Simulation summary

W2RhNi intermetallic (Pmm2, No. 25) / optB88-vdW / unit cell volume 57.03 Å³ / number of atoms in the cell 4
cesium cerium bromide Cs2CeBr6 (Fm-3m, No. 225) / r²SCAN+rVV10 / cell volume V 1326 Å³ / number of atoms in the cell 36
lead zinc telluride PbZnTe2 (P-4m2, No. 115) / MACE-MPA-0 (machine-learned potential) / unit cell volume 304.8 Å³ / number of atoms in the cell 8
Ca(OH)2 (P-3m1) / r²SCAN+D3 / cell volume V 52.50 Å³ / number of formula units Z 1 / volume per atom 10.50 Å³
Sc4PdPt intermetallic (Pmc2_1, No. 26) / r2SCAN meta-GGA / volume of the unit cell (Z = 2) 244.8 Å³
lutetium yttrium oxide Lu3YO6 (Pm, No. 6) / DFT (PBEsol) / volume of the unit cell 126.9 Å³ / number of formula units Z 1 / volume per atom 12.69 Å³
WMo3N4 (Cmm2) / DFT (PBEsol) / cell volume V 159.1 Å³ / number of formula units Z 2
Hf1 S8 Sn1 Ti1 Zr1 (P2/m, No. 10) / r²SCAN+rVV10 / cell volume V (Z = 1) 263.3 Å³
ScCoBi7 intermetallic (R3m, No. 160) / r²SCAN+rVV10 / volume of the conventional unit cell (hexagonal axes) 794.3 Å³ / number of formula units Z 3 / volume per atom 29.42 Å³
zinc phosphide Zn2P (C2/m, No. 12) / HSE06 hybrid DFT / cell volume 196.0 Å³ / number of formula units Z 4 / volume per atom 16.33 Å³
Mg3Ni4Bi3 intermetallic (P3m1, No. 156) / r2SCAN meta-GGA / volume of the conventional unit cell (Z = 1) 181.6 Å³
Ti2Al3Ir3 intermetallic (R-3m, No. 166) / PET-OMat-S (machine-learned potential) / unit-cell volume (hexagonal axes) 721.4 Å³ / number of atoms in the cell 48 / volume per atom 15.03 Å³
Cu2 In2 S3 Se1 (C2, No. 5) / PET-MAD-S 1.6+D3(BJ) (machine-learned potential) / conventional cell volume 346.0 Å³ / number of formula units Z 2
Br1 Li3 S3 Te1 (R3m, No. 160) / r2SCAN meta-GGA / volume of the unit cell (hexagonal axes) 571.9 Å³ / number of formula units Z 3
barium lanthanum antimonide BaLaSb (I4/mmm, No. 139) / PET-OMat-S (machine-learned potential) / unit cell volume (Z = 4) 466.6 Å³
Ge2 N2 O1 (Cmc2_1, No. 36) / PET-OMat-S (machine-learned potential) / unit cell volume 285.9 Å³ / number of atoms in the cell 20 / volume per atom 14.30 Å³
aluminum bismuth arsenide Al2BiAs (I-42d, No. 122) / HSE06+D3 / conventional cell volume 414.2 Å³ / number of formula units Z 4
niobium manganese silicide NbMnSi (P-62m, No. 189) / r2SCAN meta-GGA / unit cell volume (Z = 3) 129.2 Å³ / volume per atom 14.36 Å³
NaGaO2 (sodium gallate) (Pna2_1, No. 33) / r2SCAN meta-GGA / unit-cell volume 209.8 Å³ / number of atoms in the cell 16
Rb3Au3Zn4 (P-3m1) / DFT-LDA / unit cell volume (Z = 1) 277.6 Å³ / volume per atom 27.76 Å³
ScTe (scandium monotelluride) (P-6m2, No. 187) / DFT (PBEsol) / cell volume V (2 atoms) 48.80 Å³ / volume per atom 24.40 Å³
Sc6RhBi2 intermetallic (P-62m, No. 189) / r2SCAN meta-GGA / unit cell volume 209.2 Å³ / number of atoms in the cell 9 / volume per atom 23.25 Å³
RbIn31 intermetallic (I4/mmm, No. 139) / r2SCAN meta-GGA / volume of the conventional unit cell 1739 Å³ / number of atoms in the cell 64
niobium molybdenum telluride NbMoTe (P4/nmm, No. 129) / vdW-DF-cx / unit cell volume 121.4 Å³ / number of atoms in the cell 6
Sr2Ca2Si3GeN4 (Pm) / PET-OMat-S (machine-learned potential) / volume of the conventional unit cell 200.2 Å³ / number of formula units Z 1 / volume per atom 16.68 Å³
iron niobium iodide FeNbI6 (P-31m, No. 162) / r²SCAN+U+rVV10 / unit-cell volume 290.8 Å³ / number of formula units Z 1
rubidium rhodium fluoride RbRhF6 (R-3m, No. 166) / r²SCAN+rVV10 / unit-cell volume (hexagonal axes, 24 atoms) 369.1 Å³ / volume per atom 15.38 Å³
ZnTe (zinc telluride) (F-43m, No. 216) / DFT (PBE) / conventional cell volume 234.5 Å³ / number of formula units Z 4
epsilon-silver vanadium oxide / HSE06 hybrid DFT / conventional cell volume (34 atoms) 417.5 Å³
B1 Nb1 O4 (I4_1/amd, No. 141) / PET-OMAD-S (machine-learned potential) / cell volume V 212.3 Å³ / number of atoms in the cell 24
LiGaO2 (lithium gallate) (P4/mmm, No. 123) / DFT (PBE) / unit cell volume 34.63 Å³ / number of atoms in the cell 4 / volume per atom 8.658 Å³
Ba2InNbO6 (barium indium niobate) (Fm-3m, No. 225) / r²SCAN+rVV10 / cell volume (Z = 4) 568.0 Å³